Computed values

Calculations on tetragonal Sr₂Pt₄Al₃Ge (P4̄m2, #115) with r²SCAN yield an imaginary part of the dielectric constant due to interband transitions at 0.5 eV of 87, an imaginary part of the dielectric constant due to interband transitions at 0.75 eV of 43, an imaginary part of the dielectric constant due to interband transitions at 1 eV of 32, an imaginary part of the dielectric constant due to interband transitions at 1.25 eV of 29, an imaginary part of the dielectric constant due to interband transitions at 1.5 eV of 18 and an imaginary part of the dielectric constant due to interband transitions at 2 eV of 17.
Calculations on PtIrTe3 (R-3m) with r2SCAN+rVV10 yield an unscreened Drude plasma energy of 4.60 eV, a smallest principal Drude plasma energy ħω_p of 3.18 eV, a lowest plasmon energy of 19.82 eV, a localized surface plasmon resonance quality factor −ε1/ε2 at 633 nm of 0.01, a solar absorptance at zero transmittance of 42 % and a T_lum (film thickness 10 nm) of 28 %.